First-principles data

Q: What does r2SCAN+rVV10 give for Cs3AuPo in P63/m?
A: The total DOS at the Fermi energy calculated with SOC is 0.19 per eV per atom.

Task: estimate the DFT (r2SCAN) result for Hf₂LaSn in Cmcm, #63.
Answer: total DOS at the Fermi energy calculated with SOC 0.54 per eV per atom

Q: What does DFT (r2SCAN) give for FeNi6Pt2 in C2/m?
A: The total DOS at the Fermi energy calculated with SOC is 0.89 per eV per atom and the cohesive energy E_c including the spin-orbit interaction is 4.79 eV per atom.

Q: What does DFT (r2SCAN) give for Al₂BIr₆ in Fm3̄m, #225?
A: The total DOS at the Fermi energy calculated with SOC is 0.56 per eV per atom and the cohesive energy E_c including the spin-orbit interaction is 6.16 eV per atom.

Task: estimate the r2SCAN+rVV10 result for Ni3Bi2 in P-3m1.
Answer: total DOS at the Fermi energy calculated with SOC 0.89 per eV per atom

In experiments on Hf (P63/mmc), the cohesive energy is 612.7 kJ/mol, or 6.35 eV per atom.
Q: What does DFT (r2SCAN) give for hafnium in Cmcm, #63?
A: The total DOS at the Fermi energy calculated with SOC is 0.94 per eV per atom and the cohesive energy E_c including the spin-orbit interaction is 5.97 eV per atom.

Task: estimate the DFT (r2SCAN) result for Ga₂Sn₃Sr₂ in Cmcm, #63.
Answer: total DOS at the Fermi energy calculated with SOC 0.43 per eV per atom

Q: What does DFT (r2SCAN) give for In₅Sn in R32, #155?
A: The total DOS at the Fermi energy calculated with SOC is 0.47 per eV per atom.

Q: What does DFT (r2SCAN) give for BiSc₄Se₃ in Pmmm, #47?
A: The total DOS at the Fermi energy calculated with SOC is 0.60 per eV per atom.

Task: estimate the DFT (r2SCAN) result for Ca₃Cu₂Sn₃ in C2/m, #12.
Answer: total DOS at the Fermi energy calculated with SOC 0.32 per eV per atom

Task: estimate the DFT (r2SCAN) result for C₂Hf₃Sb₂Ti in P3m1, #156.
Answer: total DOS at the Fermi energy calculated with SOC 0.50 per eV per atom

Task: estimate the DFT (r2SCAN) result for Y2Fe3Ir in P63/mmc.
Answer: total DOS at the Fermi energy calculated with SOC 0.54 per eV per atom and cohesive energy E_c including the spin-orbit interaction 5.01 eV per atom

Q: What does DFT (r2SCAN) give for Ga₂NiPt₉ in P4/mmm, #123?
A: The total DOS at the Fermi energy calculated with SOC is 0.88 per eV per atom.

Task: estimate the r2SCAN+rVV10 result for Ba₄I₄Rh in C2/m, #12.
Answer: total DOS at the Fermi energy calculated with SOC 0.32 per eV per atom

Q: What does DFT (r2SCAN) give for La9Rh4Ir2 in P-3c1?
A: The total DOS at the Fermi energy calculated with SOC is 0.50 per eV per atom and the cohesive energy E_c including the spin-orbit interaction is 5.25 eV per atom.

Q: What does DFT (r2SCAN) give for B₄HfNi in Pbam, #55?
A: The total DOS at the Fermi energy calculated with SOC is 0.30 per eV per atom and the cohesive energy E_c including the spin-orbit interaction is 6.46 eV per atom.

Task: estimate the r2SCAN+rVV10 result for AgBi₂In₃ in Cmcm, #63.
Answer: total DOS at the Fermi energy calculated with SOC 0.38 per eV per atom

Task: estimate the DFT (r2SCAN) result for PdPtSr₂ in Fm3̄m, #225.
Answer: total DOS at the Fermi energy calculated with SOC 0.09 per eV per atom

Task: estimate the DFT (r2SCAN) result for Au₃Ga₄SnSr₂ in P4̄m2, #115.
Answer: total DOS at the Fermi energy calculated with SOC 0.36 per eV per atom

Task: estimate the DFT (r2SCAN) result for Ir₃RhSi₄Y₂ in P4̄m2, #115.
Answer: total DOS at the Fermi energy calculated with SOC 0.37 per eV per atom and cohesive energy E_c including the spin-orbit interaction 6.29 eV per atom

Q: What does DFT (r2SCAN) give for Ba2MgReN4 in P21/m?
A: The total DOS at the Fermi energy calculated with SOC is 0.43 per eV per atom.

Task: estimate the DFT (r2SCAN) result for Fe₄Ni₃Pt in Pmma, #51.
Answer: total DOS at the Fermi energy calculated with SOC 0.68 per eV per atom and cohesive energy E_c including the spin-orbit interaction 4.79 eV per atom

Q: What does DFT (r2SCAN) give for Ca2Ni2Sn in Immm?
A: The total DOS at the Fermi energy calculated with SOC is 0.64 per eV per atom.

Task: estimate the DFT (r2SCAN) result for Ir₆MnNb in P6̄m2, #187.
Answer: total DOS at the Fermi energy calculated with SOC 0.59 per eV per atom and cohesive energy E_c including the spin-orbit interaction 6.41 eV per atom